Rb$_2$IF (P4/nmm, no. 129) | r²SCAN+rVV10 | m*$_{DOS}$ (electrons) 0.40 mₑ | effective DOS N$_c$ (T = 300 K) 6.3e+18 cm^-3 | energy separation to the next conduction band 0.60 eV | effective mass of a hole (m*$_h$) 3.6 mₑ | density of states effective mass of holes 7.8 mₑ | VB effective density of states at 300 K 5.4e+20 cm^-3
YAuSnSeS2 (Cmcm) | r²SCAN+rVV10 | m*$_{DOS}$ (electrons) 1.7 mₑ | effective DOS N$_c$ (T = 300 K) 5.5e+19 cm^-3 | energy separation to the next conduction band 0.00 eV | effective mass of a hole (m*$_h$) 0.33 mₑ | density of states effective mass of holes 0.43 mₑ | VB effective density of states at 300 K 7.1e+18 cm^-3
C16H18ClN3O (P-1) | r²SCAN+rVV10 | m*$_{DOS}$ (electrons) 5.5 mₑ | effective DOS N$_c$ (T = 300 K) 3.2e+20 cm^-3 | energy separation to the next conduction band 0.04 eV | effective mass of a hole (m*$_h$) 4.2 mₑ | density of states effective mass of holes 5.2 mₑ | VB effective density of states at 300 K 3e+20 cm^-3
C$_{12}$H$_{17}$N$_3$O$_3$ (P-1, no. 2) | r²SCAN+rVV10 | m*$_{DOS}$ (electrons) 5.3 mₑ | effective DOS N$_c$ (T = 300 K) 3e+20 cm^-3 | energy separation to the next conduction band 0.02 eV | effective mass of a hole (m*$_h$) 28 mₑ | density of states effective mass of holes 15 mₑ | VB effective density of states at 300 K 1.5e+21 cm^-3
B2 RbBr | r²SCAN+rVV10 | m*$_{DOS}$ (electrons) 0.32 mₑ | effective DOS N$_c$ (T = 300 K) 4.6e+18 cm^-3 | energy separation to the next conduction band 1.05 eV | effective mass of a hole (m*$_h$) 1.3 mₑ | density of states effective mass of holes 4.3 mₑ | VB effective density of states at 300 K 2.2e+20 cm^-3
Mg$_2$Be$_3$(PO$_4$)$_3$(OH)·6H$_2$O (P6$_3$, no. 173) | r²SCAN | m*$_{DOS}$ (electrons) 0.51 mₑ | effective DOS N$_c$ (T = 300 K) 9.2e+18 cm^-3 | energy separation to the next conduction band 1.88 eV | effective mass of a hole (m*$_h$) 26 mₑ | density of states effective mass of holes 12 mₑ | VB effective density of states at 300 K 9.9e+20 cm^-3
C$_8$H$_7$CuIN$_3$ (P-1, no. 2) | r²SCAN+rVV10 | m*$_{DOS}$ (electrons) 7.7 mₑ | effective DOS N$_c$ (T = 300 K) 5.4e+20 cm^-3 | energy separation to the next conduction band 0.26 eV | effective mass of a hole (m*$_h$) 8.5 mₑ | density of states effective mass of holes 6.4 mₑ | VB effective density of states at 300 K 4e+20 cm^-3
Mg2CoNpO6 (R3) | r²SCAN+U | m*$_{DOS}$ (electrons) 2.4 mₑ | effective DOS N$_c$ (T = 300 K) 9.1e+19 cm^-3 | CB1–CB2 separation within the CBM spin channel 0.14 eV | absolute energy difference between the majority- and minority-spin conduction band edges 0.27 eV | effective mass of a hole (m*$_h$) 32 mₑ | density of states effective mass of holes 21 mₑ
C15H17N3O2S (P-1) | r²SCAN+rVV10 | m*$_{DOS}$ (electrons) 1.9 mₑ | effective DOS N$_c$ (T = 300 K) 6.4e+19 cm^-3 | energy separation to the next conduction band 0.27 eV | effective mass of a hole (m*$_h$) 13 mₑ | density of states effective mass of holes 8.1 mₑ | VB effective density of states at 300 K 5.8e+20 cm^-3
Sr$_2$YbNbO$_6$ (P2$_1$/c, no. 14) | r²SCAN | m*$_{DOS}$ (electrons) 33 mₑ | effective DOS N$_c$ (T = 300 K) 4.8e+21 cm^-3 | CB1–CB2 separation within the CBM spin channel 0.00 eV | effective mass of a hole (m*$_h$) 17 mₑ | density of states effective mass of holes 13 mₑ | VB effective density of states at 300 K 1.1e+21 cm^-3
CaSbF$_6$ (R-3, no. 148) | r²SCAN | m*$_{DOS}$ (electrons) 3.7 mₑ | effective DOS N$_c$ (T = 300 K) 1.8e+20 cm^-3 | CB1–CB2 separation within the CBM spin channel 4.20 eV | effective mass of a hole (m*$_h$) 18 mₑ | density of states effective mass of holes 18 mₑ | VB effective density of states at 300 K 1.9e+21 cm^-3
CuTiF6 (I4/mmm) | r²SCAN | m*$_{DOS}$ (electrons) 2.8 mₑ | effective DOS N$_c$ (T = 300 K) 1.2e+20 cm^-3 | CB1–CB2 separation within the CBM spin channel 1.82 eV | absolute energy difference between the majority- and minority-spin conduction band edges 1.90 eV | effective mass of a hole (m*$_h$) 2.5 mₑ | density of states effective mass of holes 5.4 mₑ